First-principles data

compound, symmetry, functional, remark, result
BiO₆SbSr₂, "C2/m, monoclinic", DFT-r2SCAN, -, energy above hull (E_hull) 18 meV/atom; crystal binding energy relative to isolated atoms 4.77 eV/atom; crystal density 6.77 g/cm3; formation energy E_f calculated with spin–orbit coupling (SOC) -2.169 eV/atom
MgS₇Y₄, "Cm, monoclinic", DFT-r2SCAN, -, energy above hull (E_hull) 24 meV/atom; crystal binding energy relative to isolated atoms 5.50 eV/atom; crystal density 3.78 g/cm3
K₆MnS₄, "P6₃mc, hexagonal", r2SCAN+rVV10, -, energy above hull (E_hull) 0.0 meV/atom; crystal binding energy relative to isolated atoms 3.26 eV/atom; crystal density 2.19 g/cm3
Ba₈Bi₅Br, "I4̄, tetragonal", r2SCAN+rVV10, -, energy above hull (E_hull) 5 meV/atom; crystal binding energy relative to isolated atoms 3.66 eV/atom; crystal density 6.27 g/cm3; formation energy E_f calculated with spin–orbit coupling (SOC) -1.355 eV/atom
Ag₂Bi₂O₆Pd, "C2/m, monoclinic", DFT-r2SCAN, -, energy above hull (E_hull) 140 meV/atom; crystal binding energy relative to isolated atoms 3.51 eV/atom; crystal density 7.25 g/cm3; formation energy E_f calculated with spin–orbit coupling (SOC) -0.568 eV/atom
AlGaSrTe₄, "P4/nbm, tetragonal", r2SCAN+rVV10, -, energy above hull (E_hull) 1 meV/atom; crystal binding energy relative to isolated atoms 3.61 eV/atom; crystal density 5.04 g/cm3; formation energy E_f calculated with spin–orbit coupling (SOC) -0.928 eV/atom
Ba₃O₆RhSm, "R3̄c, rhombohedral", DFT-r2SCAN, 4f levels left out, energy above hull (E_hull) 0.0 meV/atom; crystal density 7.02 g/cm3
CsVOF4, Pnma, DFT-r2SCAN, -, energy above hull (E_hull) 0.0 meV/atom; crystal binding energy relative to isolated atoms 4.75 eV/atom; crystal density 3.77 g/cm3
Pu2NCl3, Ibam, DFT-r2SCAN, -, energy above hull (E_hull) 1 meV/atom; crystal binding energy relative to isolated atoms 4.74 eV/atom; crystal density 7.35 g/cm3; formation energy E_f calculated with spin–orbit coupling (SOC) -2.166 eV/atom
CrH₇K₃, "Fmm2, orthorhombic", DFT-r2SCAN, -, energy above hull (E_hull) 29 meV/atom; crystal binding energy relative to isolated atoms 2.28 eV/atom; crystal density 1.94 g/cm3
Sr2PdPuO6, R-3, DFT-r2SCAN, -, energy above hull (E_hull) 78 meV/atom; crystal binding energy relative to isolated atoms 5.31 eV/atom; crystal density 7.45 g/cm3; formation energy E_f calculated with spin–orbit coupling (SOC) -2.542 eV/atom
La2ZrN2Se2, I4/mmm, DFT-r2SCAN, -, energy above hull (E_hull) 39 meV/atom; crystal binding energy relative to isolated atoms 6.07 eV/atom; crystal density 6.46 g/cm3
F₉PdRb₃Zn₂, "P3̄m1, trigonal", DFT-r2SCAN, -, energy above hull (E_hull) 9 meV/atom; crystal binding energy relative to isolated atoms 3.73 eV/atom; crystal density 5.06 g/cm3
C₂H₁₀ClFeN₆O₃S₂, "P1̄, triclinic", r2SCAN+rVV10, -, energy above hull (E_hull) 240 meV/atom; crystal binding energy relative to isolated atoms 3.95 eV/atom; crystal density 1.85 g/cm3
Br₈Ca₃Hg, "R3̄m, rhombohedral", r2SCAN+rVV10, -, energy above hull (E_hull) 17 meV/atom; crystal binding energy relative to isolated atoms 3.45 eV/atom; crystal density 4.22 g/cm3; formation energy E_f calculated with spin–orbit coupling (SOC) -1.837 eV/atom
Cs2US2F2, C2/m, r2SCAN+rVV10, -, energy above hull (E_hull) 0.0 meV/atom; crystal binding energy relative to isolated atoms 4.81 eV/atom; crystal density 5.17 g/cm3; formation energy E_f calculated with spin–orbit coupling (SOC) -2.604 eV/atom